Calculated properties

H3PO4 (phosphoric acid) (P21/c, monoclinic) was studied in HSEsol, where its volume of the conventional unit cell (32 atoms) equals 329.3 Å³ and its volume per atom equals 10.29 Å³. Within r2SCAN, UPtGe (Pnma, orthorhombic) is found to have a volume of the unit cell of 241.1 Å³ and a number of formula units Z of 4. Within r2SCAN, Zr3Au4Sn4 (I-42m, tetragonal) is found to have a cell volume V (Z = 2) of 535.0 Å³. Within r2SCAN+rVV10, InNb3O8 (P-1) is found to have a conventional cell volume of 370.3 Å³ and a number of atoms in the cell of 24. Within PET-MAD-S 1.6 (machine-learned potential), Ba3WS6 (Fm-3m, cubic) is found to have a conventional cell volume (Z = 4) of 1158 Å³. CaAl2ThO6 (Pmc21, orthorhombic) was studied in r2SCAN, where its cell volume V equals 211.0 Å³ and its number of atoms in the cell equals 20. Within r2SCAN, Hf5Ga3 (P63/mcm, hexagonal) is found to have a unit cell volume (16 atoms) of 310.0 Å³. Sr4Mg4Si3Ge (Pm, monoclinic) was studied in r2SCAN, where its volume of the conventional unit cell (12 atoms) equals 305.5 Å³. Within r2SCAN0, AlCl3 (aluminum trichloride) (C2/m, monoclinic) is found to have a unit-cell volume of 371.4 Å³, a number of formula units Z of 4 and a volume per atom of 23.21 Å³. Within MACE-MPA-0 (machine-learned potential), HfZrTiO6 (P3m1, trigonal) is found to have a volume of the conventional unit cell of 95.24 Å³, a number of atoms in the cell of 9 and a volume per atom of 10.58 Å³. Si5C3SnGe (Cm, monoclinic) was studied in r2SCAN, where its unit cell volume equals 282.7 Å³ and its number of atoms in the cell equals 20. La5AlO9 (P3m1, trigonal) was studied in AM05, where its unit cell volume equals 226.2 Å³ and its number of atoms in the cell equals 15. Ta (tantalum metal) (Im-3m, cubic) was studied in LDA, where its conventional cell volume (2 atoms) equals 34.58 Å³. Within r2SCAN+rVV10, LiNb2O5(OH) (P1, triclinic) is found to have a unit-cell volume (Z = 1) of 106.1 Å³. Within r2SCAN, BaRu6O12 (P4/n) is found to have a unit cell volume of 923.4 Å³ and a number of formula units Z of 4. V2FeS4 (C2/m, monoclinic) was studied in r2SCAN, where its cell volume equals 217.9 Å³ and its number of atoms in the cell equals 14. CaCr4C4 (I4/m) was studied in r2SCAN, where its volume of the conventional unit cell equals 194.4 Å³ and its number of formula units Z equals 2. BeZnS2 (Pmn21, orthorhombic) was studied in PBEsol+D3, where its cell volume (Z = 2) equals 129.8 Å³. ZrMn2Si2 (I4/mmm, tetragonal) was studied in PBE, where its cell volume equals 144.7 Å³, its number of formula units Z equals 2 and its volume per atom equals 14.47 Å³. GeSi2Te3 (R3m) was studied in optB86b-vdW, where its volume of the conventional unit cell (hexagonal axes) equals 489.6 Å³ and its number of formula units Z equals 3. RePd7Pt (Imm2, orthorhombic) was studied in r2SCAN, where its conventional cell volume (18 atoms) equals 267.8 Å³. Eu2PtNi6P4 (Pmn21, orthorhombic) was studied in PBE+U, where its conventional cell volume equals 378.6 Å³ and its number of atoms in the cell equals 26. Within PBEsol, W2Nb3 (Fmmm, orthorhombic) is found to have a volume of the unit cell of 333.3 Å³ and a number of atoms in the cell of 20. CaLaPdCu (F-43m, cubic) was studied in r2SCAN, where its unit cell volume (Z = 4) equals 370.4 Å³.